First-principles data

Compound; Symmetry; Functional; Result
La3RhIn3Sn2; No. 189; DFT-r2SCAN; "nearest neighbours (Rh–In) 2.91 Å; nearest neighbours (La–Rh) 3.03 Å; nearest neighbours (In–Sn) 3.08 Å"
Ta3Ru4Zn; No. 123; DFT-r2SCAN; "nearest neighbours (Ru–Zn) 2.69 Å; nearest neighbours (Ta–Ru) 2.69 Å"
La2Rh12Sb7; No. 147; DFT-r2SCAN; "nearest neighbours (Rh–Sb) 2.57 Å; nearest neighbours (La–Sb) 3.31 Å"
Fe3Ni20B6; No. 225; DFT-r2SCAN; "nearest neighbours (Ni–B) 2.06 Å; nearest neighbours (Fe–Ni) 2.37 Å"
Ni3PtO2(BO3)2; C2/m; r²SCAN+U; "nearest neighbours (B–O) 1.34 Å; nearest neighbours (Pt–O) 2.01 Å; nearest neighbours (Ni–O) 2.02 Å"
HfCrGa2; No. 62; DFT-r2SCAN; "nearest neighbours (Cr–Ga) 2.48 Å; nearest neighbours (Hf–Ga) 2.80 Å"
Er10Ru10C19; No. 8; DFT-r2SCAN; "nearest neighbours (C–C) 1.36 Å; nearest neighbours (Ru–C) 2.07 Å; nearest neighbours (Er–C) 2.51 Å"
Sr4ZrN4; P-1; DFT-r2SCAN; "nearest neighbours (Zr–N) 2.09 Å; nearest neighbours (Sr–N) 2.56 Å"
Ba3Pu4O12; No. 204; DFT-r2SCAN; "nearest neighbours (Pu–O) 2.18 Å; nearest neighbours (Ba–O) 2.85 Å"
Tl3Ce3ZrSe8; No. 166; r²SCAN+rVV10; "nearest neighbours (Zr–Se) 2.73 Å; nearest neighbours (Ce–Se) 2.95 Å; nearest neighbours (Tl–Se) 3.28 Å"
r-BN; No. 160; r²SCAN+rVV10; nearest neighbours (B–N) 1.44 Å
Ca2LaIn9; No. 123; DFT-r2SCAN; "nearest neighbours (In–In) 3.28 Å; nearest neighbours (Ca–In) 3.30 Å; nearest neighbours (La–In) 3.33 Å"
Ti5AgZn4; P4/mmm; DFT-r2SCAN; "nearest neighbours (Ti–Zn) 2.76 Å; nearest neighbours (Ag–Ag) 2.83 Å"
Rb3Ca2Br7; No. 139; r²SCAN+rVV10; "nearest neighbours (Ca–Br) 2.81 Å; nearest neighbours (Rb–Br) 3.34 Å"
MnRu3Ir12; No. 123; DFT-r2SCAN; "nearest neighbours (Ru–Ir) 2.68 Å; nearest neighbours (Mn–Ir) 2.70 Å"
Co6OF11; No. 38; r²SCAN+U; "nearest neighbours (Co–O) 1.75 Å; nearest neighbours (Co–F) 1.99 Å"